Simulation summary

PET-OMat-S (machine-learned potential) gives As2 Ca1 Si1 (space group I-42d) (remark: without LO-TO splitting) a highest optical phonon frequency at Γ of 396 1/cm.
r2SCAN predicts that Ag1 Au1 Cu1 (space group C2/m) has a Cu 3d partial density of states at the Fermi level per eV per Cu atom of 0.089, an Ag 4d partial density of states at the Fermi level per eV per Ag atom of 0.040 and an Au 5d partial density of states at the Fermi level per eV per Au atom of 0.073.
DD-RSH-CAM predicts that a hydrogen interstitial defect in Se4 Sn1 Zn2 (space group I-4) has a (+1/-1) thermodynamic transition level above the valence band edge of 1.93 eV and a (+1/-1) thermodynamic transition level below the conduction band edge of 0.21 eV.
r²SCAN+rVV10 predicts that Fr1 Rb1 Te4 (space group P4/mmm) has a heat of formation of -0.7 eV per atom.
r2SCAN gives Au2 Na1 Zn3 (space group P6/mmm) a ρ of 9.22 g/cm³, a formation energy with respect to competing phases of 44 meV per atom, a cohesive energy per atom of 2.31 eV per atom and a DOS(E_F) of 0.29 per eV per atom.
r²SCAN+U predicts that Mn5Sb(PO4)6 (space group P1) has a net μ_spin (SOC) of 6.00 μB per formula unit.
r²SCAN with HSE06 band edges predicts that chlorine at the oxygen position in O6 Si2 Ti1 (space group C2/c) (Wyckoff position 8f (0.14, 0.24, 0.22)) (remark: further charges may be stable) has a (+1/0) thermodynamic transition level above the valence band edge of 3.52 eV and a (+1/0) thermodynamic transition level below the conduction band edge of 1.70 eV.
HSE06 gives HBO2 (space group P212121) a calculated bandgap of 9.0 eV.